Q: What does r2SCAN give for Ba5CaAu4 (space group C2/m)?
A: The second-order elastic constant C11 is 39.2 GPa, the second-order elastic constant C12 is 10.8 GPa, the second-order elastic constant C13 is 12.5 GPa, the second-order elastic constant C22 is 33.5 GPa, the second-order elastic constant C23 is 16.1 GPa and the second-order elastic constant C33 is 25.8 GPa.

Q: What does HSE06 give for Ga(OH)2F (space group P-1)?
A: The theoretical smallest direct band-gap energy E_g,dir is 5.94 eV.

Task: estimate the r2SCAN result for La3Ni3Cu (space group Cmcm).
Answer: bulk modulus K 74 GPa

Q: What does r2SCAN give for SiBrCl2 (space group C2/m)?
A: The density is 2.22 g cm⁻³, the energy above the convex hull of competing phases is 18 meV atom⁻¹ and the atomisation energy per atom is 3.32 eV per atom.

Q: What does r2SCAN give for BIn2LaMn2 (space group #123)?
A: The volume is 19 Å3/atom.

Task: estimate the r2SCAN+rVV10 result for monoclinic H6O6Te.
Answer: energy spacing of the two uppermost valence bands 0.00 eV

Task: estimate the HSE06 result for a vacancy on the N sublattice (VN) in BeGeN2 (space group #33) (Wyck. 4a, frac. coords. 0.07 0.12 0.37) (remark: further charges may be stable).
Answer: trap level E_t − E_v (+/0) 3.17 eV, donor ionization energy (+/0) 1.85 eV, acceptor ionization energy (0/−) 3.78 eV and trap depth E_c − E_t (0/−) 1.24 eV

Q: What does r2SCAN+rVV10 give for AgAuP2Rb4 (space group #12)?
A: The E above hull is 0.0 meV atom⁻¹, the atomisation energy per atom is 2.66 eV per atom, the density is 4.87 g cm⁻³ and the DFT+SOC formation energy is -0.486 eV per atom.

Q: What does r2SCAN give for Ba2Ge3MgZn4 (space group #115)?
A: The real permittivity ε′ at 633 nm is 4.4 and the ε_2 at 633 nm is 20.

Task: estimate the r2SCAN result for TiCoRuZn (space group P4mm).
Answer: (ρλ)_max (worst transport axis) 57.4 ×10⁻¹⁶ Ω m²

Q: What does PET-OMAD-S (machine-learned potential) give for BaSb2Zn (space group #129) (+2.4% equibiaxial strain in (001))?
A: The volume is 30 Å3/atom.

Q: What does r2SCAN give for Ca3SiO5 (space group P63mc)?
A: The principal EFG component V_zz at the Ca site is -3.09 ×10²¹ V/m², the (V_xx − V_yy)/V_zz at the Ca site is 0.56, the magnitude of e²qQ/h at the Ca site is 3.05 MHz, the highest-frequency Ca NQR line is 0.631 MHz, the principal EFG component V_zz at the Si site is 0.49 ×10²¹ V/m² and the (V_xx − V_yy)/V_zz at the Si site is 0.00.

Task: estimate the LDA result for CaClCsS (space group #160).
Answer: electron effective mass 0.58 mₑ

Task: estimate the PBEsol result for Cs2Ge3Te8Zn (space group #19).
Answer: ΔE_f -0.4 eV per atom

Task: estimate the r2SCAN+rVV10 result for Ba6Br3HPd2 (space group #12).
Answer: unscreened Drude plasma frequency ħω_p 2.41 eV, minimum principal-axis bare plasma energy ħω_p,min 1.48 eV, first (lowest) plasmon energy 17.12 eV, α_s (opaque sample) 65 %, visible transmittance T_vis at a film thickness of 10 nm 67 % and spectral width of the indefinite-permittivity range 0.00 eV

Task: estimate the r2SCAN+rVV10 result for C18H10Ca2CuO14 (space group #2).
Answer: principal EFG component V_zz at the Ca site 1.43 ×10²¹ V/m², (V_xx − V_yy)/V_zz at the Ca site 0.21, magnitude of e²qQ/h at the Ca site 1.41 MHz, highest-frequency Ca NQR line 0.302 MHz, principal EFG component V_zz at the Cu site -7.98 ×10²¹ V/m² and (V_xx − V_yy)/V_zz at the Cu site 0.14

Task: estimate the r2SCAN+U result for cubic B7IMn3O13 boracite.
Answer: E above hull 0.0 meV atom⁻¹, density 4.09 g cm⁻³ and DFT+SOC formation energy -2.489 eV per atom

Q: What does r2SCAN give for NaP5 (space group #62)?
A: The second-order elastic constant C44 is 13.0 GPa, the second-order elastic constant C55 is 21.2 GPa and the second-order elastic constant C66 is 24.5 GPa.

Q: What does r2SCAN+U give for CoO3Sr (space group #15)?
A: The hole mass m_h at 10 degrees from [10−1] is 2.6 mₑ, the hole mass m_h at 17 degrees from [101] is 6.8 mₑ and the m*_h,b is 10 mₑ.

Q: What does HSE06+SOC give for n-type carriers in Ba3CdO9Ta2 (space group #164)?
A: The Seebeck coefficient (1e+18 cm⁻³ doping, 300 K) is -515 μV K⁻¹, the Seebeck coefficient (1e+19 cm⁻³ doping, 300 K) is -320 μV K⁻¹, the Seebeck coefficient (1e+20 cm⁻³ doping, 300 K) is -149 μV K⁻¹ and the Seebeck coefficient (1e+21 cm⁻³ doping, 300 K) is -77 μV K⁻¹.

Q: What does r2SCAN+rVV10 with HSE06 band edges give for a Mg atom occupying an Al lattice site (MgAl) in AlPS4 (space group #112)?
A: The number of unpaired electrons in the +1 charge state is 0.00, the number of unpaired electrons in the 0 charge state is 1 and the number of unpaired electrons in the -1 charge state is 0.00.

Q: What does r2SCAN give for Bi2ScTi2Zr (space group #107)?
A: The volume is 22 Å3/atom.

Q: What does MACE-MPA-0 (machine-learned potential) give for ordered Ba0.5Sr0.5Se2Te (space group #81) (1/1 SL)?
A: The bulk modulus K is 29 GPa.

Q: What does r2SCAN+U give for MnO4Rb2 (space group #62)?
A: The rms vibrational amplitude of Rb in the a direction at 298 K is 0.134 Å, the square root of the b-axis mean-square displacement of Rb at 298 K is 0.142 Å, the root mean square atomic displacement (Rb, ∥ c, 298 K) is 0.145 Å, the rms vibrational amplitude of Mn in the a direction at 298 K is 0.109 Å, the square root of the b-axis mean-square displacement of Mn at 298 K is 0.114 Å and the root mean square atomic displacement (Mn, ∥ c, 298 K) is 0.112 Å.

Task: estimate the r2SCAN result for ErFe2Si2 (space group #139).
Answer: shear modulus 71.9 GPa, Young's modulus E 183 GPa, Poisson coefficient 0.27, density 7.28 g cm⁻³, bulk modulus −V(∂P/∂V) 134 GPa and universal anisotropy index (5G_V/G_R + K_V/K_R − 6) 0.62

Q: What does r2SCAN give for CuGeNi14 (space group #38)?
A: The (ρλ)_max (worst transport axis) is 11.6 ×10⁻¹⁶ Ω m² and the current spin polarisation P is 46 %.

Task: estimate the r2SCAN result for YMgAuGa (space group F-43m).
Answer: CIELAB lightness 82, CIELAB a* -4, CIELAB b* (+ yellow, − blue) 1 and metric chroma C*_ab 4

Q: What does r2SCAN+SOC give for n-type carriers in O6ScY3 (space group #206)?
A: The Seebeck coefficient (1e+18 cm⁻³ doping, 600 K) is -540 μV K⁻¹, the Seebeck coefficient (1e+19 cm⁻³ doping, 600 K) is -344 μV K⁻¹, the Seebeck coefficient (1e+20 cm⁻³ doping, 600 K) is -162 μV K⁻¹ and the Seebeck coefficient (1e+21 cm⁻³ doping, 600 K) is -41 μV K⁻¹.

Q: What does r2SCAN+SOC give for n-type carriers in β-Cl2Mg (space group #164)?
A: The Seebeck coefficient (1e+18 cm⁻³ doping, 300 K) is -371 μV K⁻¹, the Seebeck coefficient (1e+19 cm⁻³ doping, 300 K) is -183 μV K⁻¹ and the Seebeck coefficient (1e+20 cm⁻³ doping, 300 K) is -54 μV K⁻¹.

Task: estimate the r2SCAN result for Ca4Mg5Y (space group #123).
Answer: Fermi-level DOS projected onto Ca 3d orbitals (per eV per Ca atom) 0.79 and Fermi-level DOS projected onto Y 4d orbitals (per eV per Y atom) 1.19

Q: What does r2SCAN give for AgCa2CuS4 (space group #12) (remark: doubtful: the gap is so narrow that the bands may be crossed or inverted)?
A: The theoretical band-gap energy is 0.1 eV.

Task: estimate the r2SCAN result for YNi6Ge4 (space group P-6m2).
Answer: (ρλ)_max (worst transport axis) 21.6 ×10⁻¹⁶ Ω m²